crystal  symmetry  method  remark  result
Cs₂Ca₂H₂ClF₃  Fmmm, orthorhombic  PET-MAD-S 1.6 (machine-learned potential)  -  cell volume (40 atoms) 849.4 Å³
VB₂  Cmmm, orthorhombic  PBEsol  -  cell volume (Z = 2) 45.98 Å³
C36H22F10  P-1  r2SCAN+rVV10  -  cell volume 669.8 Å³; number of atoms in the cell 68; volume per atom 9.850 Å³
InTe  I4/mcm, tetragonal  PBEsol  -  cell volume (16 atoms) 486.3 Å³
AgAlSe₂  P3m1, trigonal  SevenNet-0 (machine-learned potential)  -  cell volume 87.80 Å³; number of formula units Z 1; volume per atom 21.95 Å³
AuSe₂NbO₇  Cmcm, orthorhombic  LDA+U  -  cell volume 573.1 Å³; number of atoms in the cell 44
GaSe  P6₃/mmc, hexagonal  r2SCAN-L  -  cell volume 101.0 Å³; number of formula units Z 2; volume per atom 25.26 Å³
TiO₂  Pnnm, orthorhombic  r2SCAN  -  cell volume 209.7 Å³; number of atoms in the cell 18
ZrRu₆Si₄  P-6m2, hexagonal  MACE-MPA-0 (machine-learned potential)  -  cell volume (Z = 1) 157.6 Å³
Y₂CuInSe₄  Cmcm, orthorhombic  r2SCAN+rVV10  -  cell volume 800.0 Å³; number of formula units Z 4; volume per atom 25.00 Å³
Au₂MgZnAs₂  P-4m2, tetragonal  r2SCAN  doubtful: it relaxed to a cell whose proportions differ from the given one's by over 8%  cell volume (6 atoms) 119.0 Å³
Ga₆PAs₅  C2, monoclinic  PBE0-1/3  -  cell volume 533.4 Å³; number of atoms in the cell 24
ZrGaSe  P4/nmm, tetragonal  r2SCAN+rVV10  -  cell volume (Z = 2) 115.3 Å³
Hf₂NbCN  R3m, rhombohedral  r2SCAN  -  cell volume (hexagonal axes) 205.8 Å³; number of atoms in the cell 15
Sr₂SnZr₃O₉  P4/mmm, tetragonal  MACE-MPA-0 (machine-learned potential)  -  cell volume (Z = 1) 221.2 Å³; volume per atom 14.74 Å³
Hf₃ZrS₈  I-42m, tetragonal  PBE  -  cell volume 497.1 Å³; number of formula units Z 2
infinite-layer SrCuO2  P4/mmm  AM05  -  cell volume (4 atoms) 52.35 Å³
VRu₃Si₂  Cmcm, orthorhombic  r2SCAN  -  cell volume 303.8 Å³; number of atoms in the cell 24
U₂NBiSe₂  P-4m2, tetragonal  rVV10  -  cell volume (Z = 1) 139.0 Å³
Mg₄GaBi  R-3m, rhombohedral  PBEsol  -  cell volume (hexagonal axes, Z = 3) 445.5 Å³
Na4Ta3NbSe6Te2  Cm  SevenNet-l3i5 (machine-learned potential)  -  cell volume 706.1 Å³; number of formula units Z 2
CsPbCl₃  Pnma, orthorhombic  PW91  -  cell volume 696.4 Å³; number of atoms in the cell 20
FeSn2GeS4  P1  r2SCAN  -  cell volume (8 atoms) 165.5 Å³
Bi₂GaSnTe₆  P-3m1, trigonal  r2SCAN+rVV10  -  cell volume (60 atoms) 1993 Å³